DFT results

| Crystal | Space group | Functional | Result |
|---|---|---|---|
| InCoRbCl6 | C2 | r²SCAN+U+rVV10 | unit cell volume 519.1 Å³; number of atoms in the cell 18 |
| PtGe4S3Te2 | I4mm | SevenNet-0 (machine-learned potential) | unit cell volume (20 atoms) 471.6 Å³ |
| shandite-type Pb2Ni3Se2 | - | DFT-r2SCAN | unit cell volume (hexagonal axes, 21 atoms) 394.3 Å³; volume per atom 18.78 Å³ |
| PdFe2Ti3 | P4/mmm | DFT-r2SCAN | unit cell volume 81.88 Å³; number of atoms in the cell 6; volume per atom 13.65 Å³ |
| SnTe2 | P63mc | r²SCAN+rVV10 | unit cell volume (6 atoms) 190.0 Å³ |
| Fe3SmBa2O8 | P4/mmm | r²SCAN+U | unit cell volume (14 atoms) 185.1 Å³ |
| NbPTe3Se | P-1 | r²SCAN+rVV10 | unit cell volume 345.0 Å³; number of atoms in the cell 12 |
| CaSnCd2O4 | Pmm2 | MACE-MPA-0 (machine-learned potential) | unit cell volume 155.0 Å³; number of atoms in the cell 8; volume per atom 19.38 Å³ |
| CuBe2As2 | P-3m1 | DFT (LDA) | unit cell volume (Z = 1) 68.74 Å³; volume per atom 13.75 Å³ |
| Hf3ScN4 | P4/nmm | DFT (LDA) | unit cell volume (16 atoms) 177.0 Å³; volume per atom 11.06 Å³ |
| Ca2CuAg | P4/mmm | DFT-r2SCAN | unit cell volume (4 atoms) 94.08 Å³ |
| HgPo | P3_121 | DFT-r2SCAN | unit cell volume (Z = 3) 208.6 Å³ |
| Sr5In3 | I4/mcm | revTPSS | unit cell volume (32 atoms) 1244 Å³ |
| GeAsSe | Pnna | PET-OMat-S+D3(BJ) (machine-learned potential) | unit cell volume 606.5 Å³; number of formula units Z 8; volume per atom 25.27 Å³ |
| BiSbV2O8 | P2 | DFT-r2SCAN | unit cell volume (12 atoms) 192.7 Å³; volume per atom 16.06 Å³ |
| Fe3Ru | Imm2 | DFT-PBEsol | unit cell volume (Z = 2) 86.35 Å³ |